- BaNdCuO$_5$B (#100): r2SCAN and HSE06 elastic constant (C11) 267 GPa, elastic constant (C12) 94.2 GPa, elastic constant (C13) 58.9 GPa, elastic constant (C33) 158 GPa, elastic constant (C44) 47.7 GPa, elastic constant (C66) 74.2 GPa
- SrMnRuAs2 (I-4m2): r2SCAN with spin–orbit coupling orbital moments (spins along b, As) 0.002 μB
- TiZr$_{15}$Zn$_{16}$N$_{32}$ (#6): r2SCAN electronic permittivity 6.71, lowest optical vibration at Γ 67 cm⁻¹, highest vibration at Γ, with the longitudinal shift 759 cm⁻¹, mean frequency of the polar vibrations 403 cm⁻¹
- NiCuTl$_2$Cl$_6$ (#139): r2SCAN+U hole mass (in the ab plane) 1.3 m_e, hole mass (along c) 13 m_e
- FePdCu2 (P4mm), +2% uniaxial strain along [100]: PBEsol lowest optical phonon at the zone centre (negative if imaginary) 125.0 cm⁻¹
- P63/mmc Mg(0001) on Imm2 Cu2GeTe3(101): r2SCAN+rVV10 work of separation 1.03 J/m², shortest distance across 2.56 Å, contact potential -0.725 eV
- Pb2SmAl3O8 (lead samarium aluminum oxide) (Pn-3m, no. 224), vacant O site (Va_O), site 8e at 0.14 0.14 0.14, in the growth that favours it most: r2SCAN with HSE06 band edges (remark: The perfect crystal gains by a distortion that a defect or a carrier set off in another calculation, so it is probably unstable at 0 K, and these numbers are for the undistorted form) formation energy with Fermi level at valence band top (charge +2) -2.60 eV, formation energy with Fermi level at valence band top (charge +1) -0.67 eV, formation energy with Fermi level at valence band top (charge 0) 1.67 eV, formation energy with Fermi level at valence band top (charge -1) 5.48 eV, formation energy with Fermi level at valence band top (charge -2) 9.60 eV
- ordered MgS$_{0.5}$Te$_{0.5}$ (#43): MS0 volume 28 Å³ per atom
- In$_2$MoO$_{10}$Te$_2$ (#14), point defect F$_{O}$, atomic position 4e: 0.08, 0.05, 0.33: r2SCAN+rVV10 with HSE06 band edges emission width at 300 K (hole capture at charge 0) 0.64 eV
- CoFe$_3$ (#139): r2SCAN bulk modulus 199 GPa
- rutile SnO$_2$, F–vacancy pair moving on the O sublattice, 1+ charge state: r2SCAN (remark: The lowest form has the vacancy as far from the guest as the definition allows, so they may repel, and be kept together only by the definition; In r2SCAN, at the highest saddle, a mostly filled level lies 0.13 eV above the host's conduction edge, so with that method's gap the defect may not hold this charge there) migration barrier (in all three dimensions) 2.57 eV, top of the highest hop in which the guest moves 2.15 eV
- Ir$_4$Ni$_{12}$Ge$_{10}$BAs$_5$ (#1), (001) surface plane, slab: large: r2SCAN adsorption energy of H2O by r2SCAN -0.47 eV, adsorption energy of NH3 by r2SCAN -0.91 eV, adsorption energy of H2O less that of NH3 by r2SCAN 0.44 eV
- ordered Mg$_{0.5}$Cd$_{0.5}$Te (#115): Boltzmann equation in r2SCAN+rVV10 ratio of the best direction's lattice thermal conductivity to the worst's at 300 K by the Boltzmann equation in r2SCAN 1.14, lattice thermal conductivity in its worst direction at 300 K by the Boltzmann equation in r2SCAN 4.85 W/(m K), mean width of the phonons, as a share of their frequency, in r2SCAN with dispersion forces at 300 K 1.3 %, mean lattice thermal conductivity at 300 K by the Boltzmann equation in r2SCAN 5.29 W/(m K)
- Ge6Si9Sb (P1), close pair: HSE06 (remark: doubtful: it includes the strain energy of another functional's geometry) interaction energy of the pair (negative for attraction) 0.347 eV
- TlInBr2Cl (P1): r2SCAN formation energy -1.1 eV per atom
- GaCo$_6$Cu$_5$ (#65): PBEsol (remark: without LO-TO splitting) highest zone-center phonon 282 cm⁻¹
- Si$_2$C$_5$ (#33): PBEsol calculated band gap 1.1 eV
- tetragonal copper gallium telluride (110) on top of tetragonal copper indium diselenide (110): r2SCAN+rVV10 with HSE06 band edges (remark: this method missed its lab check) conduction offset (film less substrate) 0.96 eV
- Mn$_6$Mg$_4$BaO$_{15}$ (#229): r2SCAN+U electrons per atom (filled shells, Ba 5p) 6.0, band centre from the Fermi level (filled shells, Ba 5p) -13.72 eV, electrons per atom (filled shells, Mn 3d) 4.9, band centre from the Fermi level (filled shells, Mn 3d) -5.15 eV, electrons per atom (filled shells, O 2p) 5.2, band centre from the Fermi level (filled shells, O 2p) -4.76 eV
- Bi$_2$Ca$_2$O$_2$S$_3$ (#12): r2SCAN electron density of states mass 0.98 m_e, effective density of conduction states at 300 K 2.4e+19 per cm³, distance to the next conduction band 0.77 eV, hole mass 0.92 m_e, hole density of states mass 1.0 m_e, effective density of valence states at 300 K 2.7e+19 per cm³
- t-ZrO$_2$, point defect Mg$_{i}$: HSE06 (remark: further charges may be stable) transition level above valence band (+2/+1) 5.22 eV, transition level below conduction band (+2/+1) 0.51 eV
- Pd$_4$Ca$_3$P$_4$ (#71): r2SCAN elastic constant (C11) 128 GPa, elastic constant (C12) 53.8 GPa, elastic constant (C13) 74.3 GPa, elastic constant (C22) 185 GPa, elastic constant (C23) 99.1 GPa, elastic constant (C33) 191 GPa
- orthorhombic BaSrZnP2 (barium strontium zinc phosphide) (Cmc2_1, no. 36): r2SCAN and r2SCAN+rVV10 (remark: signs depend on the cell's orientation) ions' part of the Pockels coefficient (r33) 1.64 pm/V, ions' part of the Pockels coefficient (r23) -1.35 pm/V, ions' part of the Pockels coefficient (r13) -0.57 pm/V, ions' part of the Pockels coefficient (r51) -0.43 pm/V, ions' part of the Pockels coefficient (r42) -0.65 pm/V
- PbCdLi$_2$ (#225): r2SCAN (remark: metallic, and in good metals electrons carry most of the heat) bulk over shear modulus 2.43, longitudinal sound speed 2.82 km/s, transverse sound speed 1.45 km/s, mean sound speed 1.63 km/s, Debye temperature 180 K, minimum lattice thermal conductivity 0.44 W/(m K)
- Al$_3$Pt$_2$Pd (#123): OFR2 calculated band gap 0.0 eV
- O$_2$PdF$_5$ (#1): r2SCAN+rVV10 elastic constant (C24) 5.1 GPa, elastic constant (C25) 0.0 GPa, elastic constant (C26) 0.0 GPa, elastic constant (C34) -0.8 GPa, elastic constant (C35) -0.6 GPa, elastic constant (C36) 0.4 GPa
- beta′-Mo$_3$Gd$_2$O$_{12}$: r2SCAN mean on site force constant (Gd) 201 N/m, mean on site force constant (Mo) 986 N/m, mean on site force constant (O) 256 N/m
- KUOS2 (P21/m): r2SCAN+rVV10 magnetic moment 0.0 μB per atom
- In$_2$Te$_2$S (#109), holes in the valence band: HSE06 with spin–orbit coupling highest power factor over relaxation time (300 K) 21 ×10¹⁰ W/(m K² s), highest power factor over relaxation time (600 K) 51 ×10¹⁰ W/(m K² s), highest power factor over relaxation time (900 K) 71 ×10¹⁰ W/(m K² s)
- rhombohedral boron subarsenide (0001)/cubic SrN$_2$O$_6$(111) stack: r2SCAN+rVV10 work of separation 2.16 J/m², shortest distance across 1.30 Å, interface dipole -1.20 eV
- RhNb (#10): vdW-DF3-opt2 density of states within about 0.4 eV of the Fermi level 0.981 states/eV per atom
- monoclinic CdZn2PBr3 (Pm, no. 6): PBEsol lowest optical phonon at the zone centre (negative if imaginary) 36.29 cm⁻¹, mean electronic relative permittivity 5.125, long-wavelength refractive index (mean over directions) 2.264